## SrCaMg2Ag4 (Pmm2)
DFT-PBEsol results
volume of the unit cell: 187.9 Å³
number of formula units Z: 1